Calculated properties

Crystal	Symmetry	Case	Functional	Remark	Effective mass of electrons [m_e]	experimental value
CuAsF5	C2/c	-	r2SCAN+rVV10	-	20.00	-
chalcopyrite MgGeSb2	-	-	r2SCAN+rVV10	-	0.26	-
B7NSb6	R3	-	TASK	-	0.33	-
GaV2O5	C2/c	-	r2SCAN+U	-	2.40	-
Mg4ZnS2Te3	Imm2	-	DFT (PBEsol)	-	0.19	-
C6H11Cl2N3O10	P-1	-	r2SCAN+rVV10	-	18.00	-
Cs3AgSi4	Pmmn	-	r2SCAN meta-GGA	-	0.65	-
Na2Y2O(BO3)2	P21/c	-	r2SCAN meta-GGA	-	0.66	-
Sr2ZrTiO6	I4/m	-	r2SCAN meta-GGA	-	0.86	-
Sn2Cd2S3Se	Pmm2	-	r2SCAN meta-GGA	-	0.47	-
Sr4Se3Te	I4/mmm	-	DFT (PBEsol)	doubtful	0.36	-
Tl3Y2PuTe6	C2/m	-	r2SCAN+rVV10	-	17.00	-
CTe2	Pbcn	-	HSE06+D3	doubtful	0.74	-
CeAl2PuO6	C2	-	r2SCAN+U	-	6.30	-
LiFeF6	P42nm	-	r2SCAN+U	-	5.70	-
C11H19N3O3	P1	-	r2SCAN+rVV10	-	5.20	-
Li5Ga4Al11O10N10	Pmc21	-	r2SCAN meta-GGA	-	0.37	-
N-diniobium pentoxide	C2/m	-3.6% biaxial strain in the (001) plane	r2SCAN meta-GGA	doubtful: the cell isn't fully relaxed	0.89	Nb2O5 (α): electron mass = 4 m_e (oxygen-deficient, n-type, Seebeck effect)
ZrSn3S8	R-3m	-	r2SCAN meta-GGA	-	0.46	-
alpha-osmium tetraphosphide	P21/c	-	r2SCAN meta-GGA	-	0.56	-
Ba4Mg(CN2)4F2	P21/c	-	r2SCAN meta-GGA	-	2.00	-
Rb2NdPuTe4	P2/m	-	r2SCAN+rVV10	-	15.00	-
Cd2HgZn2S5	R3m	-	HSE06 hybrid DFT	-	0.16	-
TlNiInF6	P312	-	r2SCAN+U	-	0.61	-
UH2O4	Cmce	+1% biaxial strain in the (100) plane	HSE06 hybrid DFT	doubtful	3.91	-
lead diphosphate (Pb2P2O7)	P-1	-	r2SCAN meta-GGA	-	0.99	-
dipotassium fluorophosphate (K2PO3F)	Pnma	-	r2SCAN meta-GGA	-	0.54	-
K2AmCl8	C2/m	-	r2SCAN+rVV10	-	46.00	-
SnO	Cmce	at 6 GPa	GLLB-SC	-	0.26	-
Ga5PSb4	Cm	-	r2SCAN meta-GGA	-	0.04	-
GaAlSe3	Cmc21	+2% uniaxial strain along [001], other dimensions held	rev-vdW-DF2	-	0.12	-
Y3InTe6	Cmc21	-	r2SCAN+rVV10	-	0.63	-